Simulation summary

* AgLiO2 (C2/m, no. 12): r2SCAN atomic volume 10.8 Å³/atom
* Al2IClBr4 (P1, no. 1): rev-vdW-DF2 E_form -1.39 eV atom⁻¹
* LiNbO3-type MgTiO3 (R3c): r2SCAN directionally averaged linear thermal expansion coefficient αL at 1000 K 10.0 ×10⁻⁶ K⁻¹, directionally averaged linear thermal expansion coefficient αL at 1300 K 10.1 ×10⁻⁶ K⁻¹
* InNi2PdSb (P3m1, no. 156), pressure: 7.5 GPa: r2SCAN lowest optical-branch frequency at the BZ center (negative for an imaginary mode) 94.22 cm-1